First-principles data

1. Mn4YBaP4 (P4/mmm): r2SCAN meta-GGA energy above hull 97 meV/atom, cohesive energy 4.23 eV/atom, states at Fermi level 0.29 per eV per atom, unenhanced Sommerfeld coefficient 6.8 mJ/(mol K²), density 5.14 g/cm³
2. AlCuIrNb (F-43m): r2SCAN meta-GGA lowest optical phonon at the zone centre (negative if imaginary) 99.72 cm⁻¹, mean linear thermal expansion coefficient at 300 K 10.39 10⁻⁶/K, mean Grüneisen parameter at 300 K 2.536, heat capacity at constant pressure at 300 K 95.12 J/(mol K), entropy at 298.15 K 139.40 J/(mol K)
3. Ta2ZrTiSi2 (I4mm): PBEsol+DMFT electronic heat capacity coefficient γ 7.446 mJ/(mol K²)
4. PdNiSe3 (P2_1/m): r2SCAN meta-GGA energy above hull 124 meV/atom, cohesive energy 3.50 eV/atom, states at Fermi level 0.41 per eV per atom, unenhanced Sommerfeld coefficient 4.80 mJ/(mol K²), density 6.47 g/cm³
5. Hf4S (P2/c): r2SCAN meta-GGA energy above hull 77 meV/atom, cohesive energy 6.31 eV/atom, states at Fermi level 0.52 per eV per atom, unenhanced Sommerfeld coefficient 6.10 mJ/(mol K²), density 11.72 g/cm³, formation energy with spin-orbit coupling -0.625 eV/atom
6. Nb5Ta2 (C2/m): r2SCAN meta-GGA energy above hull 2 meV/atom, cohesive energy 6.87 eV/atom, states at Fermi level 1.32 per eV per atom, unenhanced Sommerfeld coefficient 21.84 mJ/(mol K²), density 10.87 g/cm³, formation energy with spin-orbit coupling -0.004 eV/atom
7. CrPrTeO6 (P-31c): r2SCAN+U vibrational entropy (50 K) 11.7 J/(mol K), vibrational entropy (100 K) 40.5 J/(mol K), vibrational entropy (200 K) 104.4 J/(mol K), vibrational entropy (298 K) 162.9 J/(mol K), vibrational entropy (600 K) 294.3 J/(mol K), vibrational entropy (1000 K) 403.2 J/(mol K)
8. V7Ir (I4/mmm): PBEsol+DMFT electronic heat capacity coefficient γ 21.904 mJ/(mol K²)
9. Al5NiPt2Co2 (Amm2), -1.2% uniaxial strain along [010]: PBEsol+DMFT electronic heat capacity coefficient γ 19.75 mJ/(mol K²)
10. PrRu4B4 (I41/acd): r2SCAN meta-GGA energy above hull 49 meV/atom, states at Fermi level 0.76 per eV per atom, unenhanced Sommerfeld coefficient 16.02 mJ/(mol K²), density 9.12 g/cm³
11. Hf2Pd9Sn (P4/mmm): r2SCAN meta-GGA energy above hull 0.0 meV/atom, cohesive energy 5.17 eV/atom, states at Fermi level 0.16 per eV per atom, unenhanced Sommerfeld coefficient 4.6 mJ/(mol K²), density 12.51 g/cm³, formation energy with spin-orbit coupling -0.760 eV/atom
12. GaRh4Ge3 (R3): r2SCAN meta-GGA energy above hull 57 meV/atom, cohesive energy 5.07 eV/atom, states at Fermi level 0.61 per eV per atom, unenhanced Sommerfeld coefficient 11.52 mJ/(mol K²), density 10.15 g/cm³